Calculated properties

Task: estimate the r2SCAN+rVV10 result for rubidium osmium phosphide (Rb6OsP4) [P63mc].
Answer: unit cell volume 754.6 Å³, number of atoms in the cell 22 and volume per atom 34.30 Å³

Task: estimate the DFT-r2SCAN result for Ca3Ga2Si3O12 garnet.
Answer: conventional cell volume 1720 Å³ and number of atoms in the cell 160